When a 2D sheet of rhombohedral Se2Ta [R-3m] (3-layer-thick film) is calculated with r2SCAN+D3(BJ), the cleaving energy is 0.47 J/m². When a 2D sheet of rhombohedral CaI2 [R-3m] (1L nanosheet) is calculated with r2SCAN+D3(BJ), the cleaving energy is 0.16 J/m². We ran rev-vdW-DF2 on a 2D sheet of rhombohedral RhS8Sb3 [R-3m] (1L nanosheet) and found that its cleaving energy is 0.35 J/m². We ran LDA on a 2D sheet of hexagonal ordered GaTe0.5S0.5 [P63mc] (2-layer-thick film) and found that its cleaving energy is 0.17 J/m². We ran rVV10 on a 2D sheet of monoclinic FeNbS5 [P21/m] (2-layer-thick film) and found that its cleaving energy is 0.45 J/m². When a 2D sheet of orthorhombic MgMoO6Te [P21212] (2-layer-thick film) is calculated with r2SCAN+rVV10, the cleaving energy is 0.53 J/m². We ran r2SCAN+D3(BJ) on a 2D sheet of rhombohedral S6SnTiZr [R3] (1L nanosheet) (remark: doubtful) and found that its cleaving energy is 0.33 J/m². We ran r2SCAN+D3(BJ) on a 2D sheet of monoclinic Mo2Se6W [Cm] (2-layer-thick film) and found that its cleaving energy is 0.46 J/m². We ran r2SCAN+D3(BJ)-ATM on a 2D sheet of triclinic I4InLiO12 [P-1] (2-layer-thick film) and found that its cleaving energy is 0.54 J/m². We ran r2SCAN+D3(BJ) on a 2D sheet of rhombohedral AlInTe3 [R3m] (1L nanosheet) and found that its cleaving energy is 0.33 J/m². We ran PET-OMat-S+D3(BJ) (machine-learned potential) on a sheet of Sr2SeBr2 [R-3m] (3 layers) and found that its cleaving energy is 0.19 J/m². We ran PET-MAD-S 1.6+D3(BJ) (machine-learned potential) on a 2D sheet of orthorhombic ClScSe [Pmmn] (2-layer-thick film) and found that its cleaving energy is 0.26 J/m².